Computed values

Within SevenNet-0 (machine-learned potential), hcp Ir is found to have a volume of the conventional unit cell of 29.16 Å³, a number of atoms in the cell of 2 and a volume per atom of 14.58 Å³. MgAuP [P4/nmm] was studied in PBEsol, where its cell volume V equals 105.5 Å³ and its number of formula units Z equals 2. Within SevenNet-0 (machine-learned potential), MgTiN<sub>2</sub> [R-3m] is found to have a volume of the conventional unit cell (hexagonal axes) of 119.4 Å³, a number of formula units Z of 3 and a volume per atom of 9.951 Å³. Within r2SCAN, Fe<sub>4</sub>Ni<sub>5</sub>Zn [Pmmm] is found to have a unit-cell volume (10 atoms) of 112.8 Å³. CaRu<sub>2</sub>C<sub>2</sub> [I4/mmm] was studied in PET-OMat-S (machine-learned potential), where its cell volume V equals 144.8 Å³ and its number of atoms in the cell equals 10. Ca<sub>3</sub>N<sub>2</sub> [C2/m] was studied in r2SCAN+D4, where its volume of the conventional unit cell (30 atoms) equals 509.3 Å³. Within MACE-MPA-0 (machine-learned potential), ZrAl<sub>5</sub>C<sub>6</sub> [C2/m] is found to have a conventional cell volume of 254.5 Å³, a number of formula units Z of 2 and a volume per atom of 10.60 Å³. SrAl<sub>2</sub>SnO<sub>6</sub> [P4/mmm] was studied in SevenNet-l3i5 (machine-learned potential), where its cell volume V equals 107.2 Å³ and its number of atoms in the cell equals 10. Within PET-OMAD-S (machine-learned potential), MgCdAl<sub>2</sub>In<sub>2</sub>S<sub>8</sub> [Imm2] is found to have a cell volume V of 579.5 Å³ and a number of atoms in the cell of 28. Ba<sub>5</sub>W<sub>4</sub>O<sub>15</sub> [P6<sub>3</sub>/mmc] was studied in r2SCAN+rVV10, where its unit-cell volume equals 667.7 Å³, its number of atoms in the cell equals 48 and its volume per atom equals 13.91 Å³. RbBa<sub>2</sub>Sr<sub>2</sub>Ca<sub>2</sub>H<sub>5</sub>S<sub>4</sub> [I4/mmm] was studied in r2SCAN, where its cell volume equals 750.1 Å³ and its number of formula units Z equals 2. Ba<sub>3</sub>HfSn<sub>2</sub>O<sub>9</sub> [P4/mmm] was studied in SevenNet-l3i5 (machine-learned potential), where its unit-cell volume equals 221.0 Å³, its number of formula units Z equals 1 and its volume per atom equals 14.74 Å³. BaBr<sub>2</sub> [Pbca] was studied in r2SCAN, where its unit cell volume (Z = 8) equals 937.2 Å³ and its volume per atom equals 39.05 Å³. Ag4Zn2TiGeSe8 [C2] was studied in HSE06, where its unit-cell volume (Z = 2) equals 807.0 Å³. Within MACE-MPA-0 (machine-learned potential), CsAuO<sub>2</sub> [Cmcm] is found to have a volume of the conventional unit cell (Z = 4) of 427.7 Å³. Within PBEsol, Mn<sub>6</sub>RuPtO<sub>2</sub> [P4/mmm] is found to have a conventional cell volume (10 atoms) of 117.8 Å³. Within PET-OMat-S+D3(BJ) (machine-learned potential), Sb<sub>2</sub>S<sub>2</sub>Se [R-3m] is found to have a unit-cell volume (hexagonal axes) of 372.0 Å³ and a number of atoms in the cell of 15. GdCuO<sub>2</sub> [Pnma] was studied in r2SCAN, where its cell volume equals 231.0 Å³, its number of formula units Z equals 4 and its volume per atom equals 14.44 Å³. TaNi<sub>6</sub>In [P-6m2] was studied in SCAN+rVV10, where its volume of the unit cell equals 95.91 Å³, its number of atoms in the cell equals 8 and its volume per atom equals 11.99 Å³. ZrTi<sub>2</sub>WC<sub>4</sub> [C2/m] was studied in SevenNet-l3i5 (machine-learned potential), where its conventional cell volume equals 176.4 Å³, its number of atoms in the cell equals 16 and its volume per atom equals 11.02 Å³. Within PBEsol, Al<sub>3</sub>In<sub>2</sub>As<sub>3</sub>Sb<sub>2</sub> [Cm] is found to have a conventional cell volume (20 atoms) of 548.7 Å³. hexagonal diamond Sn [P6<sub>3</sub>/mmc] was studied in PBEsol, where its unit cell volume equals 139.3 Å³ and its number of atoms in the cell equals 4. AcPaO4 [R-3m] was studied in r2SCAN, where its conventional cell volume (hexagonal axes, Z = 3) equals 268.4 Å³. Cs5Au2Bi [R-3m] was studied in PBE, where its unit cell volume (hexagonal axes, 24 atoms) equals 1375 Å³. BeCN<sub>2</sub> [I-42d] was studied in HSE06, where its cell volume (32 atoms) equals 302.7 Å³ and its volume per atom equals 9.460 Å³. BaPd [P6<sub>3</sub>/mmc] was studied in HSE03, where its unit cell volume equals 126.5 Å³, its number of atoms in the cell equals 4 and its volume per atom equals 31.62 Å³. NaScAg2Cl6 [R3] was studied in LDA, where its unit cell volume (hexagonal axes, Z = 3) equals 664.3 Å³. Within r2SCAN, CsLi<sub>2</sub>Bi [R-3m] is found to have a unit-cell volume (hexagonal axes) of 412.8 Å³ and a number of formula units Z of 3. hexagonal NbSi<sub>2</sub> was studied in PBEsol, where its volume of the conventional unit cell equals 129.4 Å³, its number of atoms in the cell equals 9 and its volume per atom equals 14.38 Å³. V<sub>5</sub>MoMn<sub>4</sub> [P4/mmm] was studied in MACE-MPA-0 (machine-learned potential), where its unit cell volume (Z = 1) equals 124.8 Å³. CdHg<sub>2</sub>ZnTe<sub>4</sub> [Pmm2] was studied in mBEEF, where its unit cell volume equals 265.6 Å³ and its number of atoms in the cell equals 8. Within PBEsol, LuTaO<sub>4</sub> [I-4m2] is found to have a unit-cell volume (12 atoms) of 169.5 Å³.